First-principles data

Ag2CuP4O12 (C2/c, No. 15); r2SCAN+U (remark: the magnetic order is undecided); magnetic moment 1.00 μB/formula unit
BaHgSe2 (Cmc21, No. 36); vdW-DF-cx; net moment per formula unit 0.00 μB
cubic Laves phase TaCo2; PBEsol+SOC; magnetic moment 0.66 μB/formula unit
CsNaZrTe3 (Cmcm); r²SCAN; magnetic moment 0.00 μB/formula unit
Rb2CuBi (Cmcm, No. 63); HSEsol; total magnetic moment per formula unit 0.00 μB
Bi2WTe5 (P-1, No. 2); r2SCAN+rVV10; net magnetic moment 0.00 μB per formula unit
CdZn2(CN2)3 (F222, No. 22); r²SCAN; net magnetic moment 0.00 μB/formula unit
beryllium selenate (P3121, No. 152); r2SCAN+rVV10; magnetic moment 0.00 μB/formula unit
ZnNi4O5 (C2/m, No. 12); r2SCAN+U; magnetic moment 0.00 μB/formula unit
Fr2PdBr2Cl2 (Cmmm, No. 65); r2SCAN+rVV10; net magnetic moment 0.00 μB per formula unit
Ni3Co3Ga2 (Pmmm, No. 47); GGA-PBEsol (remark: another spin order may be lower); net magnetic moment 4.77 μB/formula unit
LiC5H3O4N2·H2O (P1, No. 1); r²SCAN; net magnetic moment per f.u. 0.00 Bohr magnetons
Cs4HgGa2GeTe8 (Cc); r²SCAN; total spin moment per formula unit 0.00 μB
ScSn3 (Cmcm); r²SCAN; net magnetic moment 0.00 μB per formula unit
HfZrNi6 (Fm-3m, No. 225); GGA-PBEsol; magnetic moment 0.00 μB per formula unit
KDyP2O7·2H2O (P21/c, No. 14); r²SCAN (remark: 4f moments left out); magnetic moment 0.00 μB per formula unit
CaO3 (Aea2, No. 41); r²SCAN; total magnetic moment 0.00 μB per formula unit
Ba2Sc7Hf2In3C3O2 (P4mm, No. 99); r²SCAN; magnetic moment per formula unit 0.00 μB
C30H22Cl4CuN8O4 (P-1, No. 2); r2SCAN+rVV10; net moment 1.00 μB/formula unit
Ra4TiO6 (I4/mmm, No. 139); r2SCANh; total spin moment 0.00 μB per formula unit
Tl2Zn3Se4 (P-4m2, No. 115); r2SCAN+rVV10; net magnetic moment 0.00 μB/formula unit
Fe2Pd3Ni3 (Pmmm, No. 47); GGA-PBEsol; magnetic moment per formula unit 9.26 μB
Sr2SnO4 (Imma); r²SCAN; net magnetic moment 0.00 μB per formula unit
GeB2O5 (C2, No. 5); r²SCAN; total spin moment 0.00 μB per formula unit
Ca3Ni7B2 (R-3m, No. 166); r²SCAN; magnetic moment per formula unit 0.00 μB
ZrMoAl6 (P4/mmm); r²SCAN; magnetic moment 0.00 μB per formula unit
NiSO4·H2O (C2/c); r2SCAN+rVV10 (remark: in its own antiferromagnetic order); total spin moment 0.00 μB per formula unit
LiPN2 (I-42d, No. 122); r²SCAN; total spin moment per formula unit 0.00 μB
FeNi9Ga2 (P4/mmm); r²SCAN; net magnetic moment 7.30 μB per formula unit
AgScS2 (R3m); r2SCAN+rVV10; net moment per formula unit 0.00 μB
MgPoO3 (Pnma, No. 62); r²SCAN; total spin moment 0.00 μB per formula unit
tetragonal Mn2PtSn; r²SCAN; net magnetic moment 0.03 μB per formula unit